First-principles data

| compound | symmetry | system | functional | static dielectric constant ε_0 |
|---|---|---|---|---|
| Li3Fe2(PO4)3 | R-3 | - | r²SCAN+U and HSE06 | 8.9 |
| orthorhombic dipotassium monofluorophosphate (K2PO3F) | Pnma, #62 | - | r²SCAN | 6.2 |
| orthorhombic BaTm2NiO5 | Pnma, #62 | - | r²SCAN+U and HSE06 | 16.3 |
| trigonal KGeO6I | P312, #149 | - | PBEsol | 7.4 |
| InAlP2 | P-4m2 | - | r²SCAN | 10.9 |
| hexagonal LiTcO4·3H2O | P6_3mc, #186 | - | r²SCAN and r²SCAN+rVV10 | 5.5 |
| triclinic KFeH4P4O14 | P-1, #2 | - | r²SCAN+U+rVV10 and HSE06 | 6.0 |
| rhombohedral Cu2MgSn3S8 | R-3m, #166 | - | r²SCAN | 14.4 |
| K2TlCl3 | Immm | - | PBEsol | 9.9 |
| rhombohedral Sc4In3N7 | R3m, #160 | -4.5% uniaxial strain along [0001] | r²SCAN | 37.0 |
| BiSb3Te6 | R-3m | - | r²SCAN and r²SCAN+rVV10 | 130.0 |
| trigonal BaV2SiO8 | P-3, #147 | - | r²SCAN | 10.4 |
| cubic Be4Se3O | P-43m, #215 | - | LDA | 9.5 |
| cubic Nb3Sb2Te5 | I-43m, #217 | - | r²SCAN | 24.2 |
| rhombohedral NaMgCl3 | R-3, #148 | - | r²SCAN | 5.9 |
| monoclinic Sr2Mn3O8 | C2/m, #12 | - | r²SCAN+U and HSE06 | 13.2 |